| formula | space group | system | method | result |
|---|---|---|---|---|
| Ni3AuAl2 | P4/mmm | - | r2SCAN | bulk modulus B0 180 GPa |
| CdZn4Se5 | R3m | - | r2SCAN + SOC | intrinsic conductivity per unit relaxation time (σ/τ) at T = 900 K 0.0015 ×10¹⁸ per Ω m s |
| K2NaRhH6 | P-3m1 | neutral hydrogen monovacancy, 30-atom cell | r2SCAN | net spin magnetisation per cell 1 μ_B; maximum local spin moment 0.193 μ_B |
| P2Se3 | P21/c | - | r2SCAN and r2SCAN+rVV10 | highest polar longitudinal optical phonon frequency 397 cm^-1 |